Simulation summary

r2SCAN shifted to the HSE06 gap+SOC predicts that Np$_{3}$KCs$_{2}$O$_{12}$ (R$\bar{3}$m) has a calculated absorption onset energy minus bandgap of 0.24 eV, a threshold energy for direct absorption of 10 per micrometer of 3.08 eV, a direct absorption coefficient at 589 nm of 0.00 per μm and a limiting efficiency of a 0.5-micrometre-thick solar cell based on the direct absorption spectrum of 10.4 %.
r2SCAN+rVV10 shifted to the HSE06 gap gives PrH$_{2}$Br (R$\bar{3}$m) (remark: 4f levels left out) a calculated absorption onset energy minus bandgap of 0.20 eV, a threshold energy for direct absorption of 10 per micrometer of 2.74 eV, a direct absorption coefficient at 589 nm of 0.00 per μm and a limiting efficiency of a 0.5-micrometre-thick solar cell based on the direct absorption spectrum of 7.5 %.